DFT results

At the r2SCAN level, tetragonal ZnRaAsF (P4/nmm, #129) shows an energy above hull of 0.0 meV/atom, a cohesive energy of 3.71 eV/atom, a density of 7.03 g/cm³ and a formation energy with spin-orbit coupling of -2.039 eV/atom.
At the r2SCAN level, tetragonal zinc beryllium oxide ZnBe3O4 (I-42m, #121) shows an energy above hull of 83 meV/atom, a cohesive energy of 5.59 eV/atom and a density of 4.10 g/cm³.
At the r2SCAN+rVV10 level, tetragonal Sr3AsBrCl2 (P4/mmm, #123) shows an energy above hull of 22 meV/atom, a cohesive energy of 4.15 eV/atom and a density of 3.56 g/cm³.
At the r2SCAN+rVV10 level, tetragonal LuOAt (P4/nmm, #129) shows an energy above hull of 0.0 meV/atom, a density of 9.35 g/cm³ and a formation energy with spin-orbit coupling of -2.736 eV/atom.
At the r2SCAN+rVV10 level, monoclinic Sr6Sb2AsP (P2_1/c, #14) shows an energy above hull of 10 meV/atom, a cohesive energy of 3.67 eV/atom, a density of 3.95 g/cm³ and a formation energy with spin-orbit coupling of -1.282 eV/atom.
According to r2SCAN, Na2CuCl4 (C2/m) has an energy above hull of 17 meV/atom, a cohesive energy of 3.11 eV/atom and a density of 2.51 g/cm³.
At the r2SCAN level, rhombohedral Sr6BiAlB6O18 (R-3, #148) shows an energy above hull of 0.0 meV/atom, a cohesive energy of 6.21 eV/atom, a density of 4.68 g/cm³ and a formation energy with spin-orbit coupling of -2.913 eV/atom.
At the r2SCAN level, tetragonal GdLuP2O8 (I-4m2, #119) shows an energy above hull of 8 meV/atom, a cohesive energy of 6.40 eV/atom and a density of 6.05 g/cm³.
According to r2SCAN+U, rhombohedral cesium zinc nickel fluoride Cs2ZnNiF6 (R-3m, #166) has an energy above hull of 11 meV/atom and a density of 5.27 g/cm³.
According to r2SCAN+rVV10, rhombohedral Pu3K3TeS8 (R-3m, #166) has an energy above hull of 43 meV/atom, a cohesive energy of 4.30 eV/atom, a density of 4.86 g/cm³ and a formation energy with spin-orbit coupling of -1.553 eV/atom.
According to r2SCAN, T-La2CuO4 (I4/mmm) has an energy above hull of 29 meV/atom, a cohesive energy of 6.15 eV/atom and a density of 7.13 g/cm³. In the lab, La2CuO4 (Cmce) shows a density of 7.03 g/cm³ (single crystal, annealed in N2).
At the r2SCAN+rVV10 level, monoclinic C3H4N6O (P2_1/c, #14) shows an energy above hull of 495 meV/atom, a cohesive energy of 4.42 eV/atom and a density of 1.75 g/cm³.
According to r2SCAN, monoclinic copper magnesium tungsten oxide CuMg2WO6 (P2_1/c, #14) has an energy above hull of 90 meV/atom, a cohesive energy of 5.48 eV/atom, a density of 6.16 g/cm³ and a formation energy with spin-orbit coupling of -2.246 eV/atom.
At the r2SCAN level, monoclinic rubidium thorium rhenium nitride RbThReN4 (P2_1/m, #11) shows an energy above hull of 8 meV/atom, a cohesive energy of 5.67 eV/atom, a density of 6.52 g/cm³ and a formation energy with spin-orbit coupling of -0.891 eV/atom.
According to r2SCAN+rVV10, NaSr2LaS4 (P2/m) has an energy above hull of 25 meV/atom, a cohesive energy of 4.98 eV/atom and a density of 3.70 g/cm³.
At the r2SCAN+rVV10 level, PdSBrCl (P-1) shows an energy above hull of 18 meV/atom, a cohesive energy of 3.00 eV/atom and a density of 4.49 g/cm³.
According to r2SCAN+U, trigonal lead uranium niobium oxide PbUNbO6 (P-31c, #163) has an energy above hull of 49 meV/atom and a density of 7.48 g/cm³.
At the r2SCAN+rVV10 level, monoclinic PdIBr (P2_1/c, #14) shows an energy above hull of 0.0 meV/atom, a cohesive energy of 2.80 eV/atom, a density of 6.02 g/cm³ and a formation energy with spin-orbit coupling of -0.333 eV/atom.
According to r2SCAN+rVV10, monoclinic sodium rhodium bromide NaRhBr4 (C2/m, #12) has an energy above hull of 59 meV/atom, a cohesive energy of 3.06 eV/atom and a density of 4.78 g/cm³.
According to r2SCAN, Cu3TaTeS3 (R3m) has an energy above hull of 0.0 meV/atom, a cohesive energy of 4.48 eV/atom, a density of 5.61 g/cm³ and a formation energy with spin-orbit coupling of -0.626 eV/atom.
According to r2SCAN+U, orthorhombic francium plutonium chloride FrPu2Cl7 (Cmmm, #65) has an energy above hull of 3 meV/atom and a density of 4.71 g/cm³.
According to r2SCAN+rVV10, triclinic C40H20F8N4O8 (P-1, #2) has an energy above hull of 297 meV/atom, a cohesive energy of 5.44 eV/atom and a density of 1.76 g/cm³.
At the r2SCAN level, monoclinic SnCdCu2Se2S2 (C2, #5) shows an energy above hull of 16 meV/atom, a cohesive energy of 3.37 eV/atom, a density of 5.28 g/cm³ and a formation energy with spin-orbit coupling of -0.485 eV/atom.
At the r2SCAN+rVV10 level, triclinic osmium bromide OsBr5 (P-1, #2) shows an energy above hull of 0.0 meV/atom, a cohesive energy of 2.88 eV/atom, a density of 5.75 g/cm³ and a formation energy with spin-orbit coupling of -0.218 eV/atom.
According to r2SCAN+rVV10, orthorhombic OsBr2Cl2 (Cmmm, #65) has an energy above hull of 0.0 meV/atom, a cohesive energy of 3.30 eV/atom, a density of 5.53 g/cm³ and a formation energy with spin-orbit coupling of -0.469 eV/atom.
At the r2SCAN+rVV10 level, monoclinic rubidium potassium silver antimonide RbK3Ag2Sb2 (Pm, #6) shows an energy above hull of 3 meV/atom, a cohesive energy of 2.42 eV/atom, a density of 4.01 g/cm³ and a formation energy with spin-orbit coupling of -0.474 eV/atom.
According to r2SCAN, YbNiGa2 (Cmcm) (remark: One compound that might be among its lowest competing phases, Yb2Ni5Ga5 (structure by analogy, space group Pm, with 36 atoms in its primitive cell), went uncalculated, so the energy above the hull may be too low) has an energy above hull of 0.0 meV/atom.
According to r2SCAN, MgCuP (P4/nmm) has an energy above hull of 19 meV/atom, a cohesive energy of 3.49 eV/atom and a density of 4.40 g/cm³.
According to r2SCAN+rVV10, monoclinic Y2Br2Cl (C2/m, #12) has an energy above hull of 0.0 meV/atom, a cohesive energy of 4.52 eV/atom and a density of 4.49 g/cm³.
At the r2SCAN level, triclinic ordered Ge0.1875Si0.8125 (P1, #1) shows an energy above hull of 5 meV/atom, a cohesive energy of 4.52 eV/atom and a density of 2.94 g/cm³.
According to r2SCAN+rVV10, monoclinic potassium magnesium hafnium selenide K2MgHfSe4 (P2/m, #10) has an energy above hull of 10 meV/atom, a cohesive energy of 4.20 eV/atom, a density of 4.84 g/cm³ and a formation energy with spin-orbit coupling of -1.550 eV/atom.
According to r2SCAN+U, NiSnF4 (P-1) has an energy above hull of 22 meV/atom, a density of 5.24 g/cm³ and a formation energy with spin-orbit coupling of -2.336 eV/atom.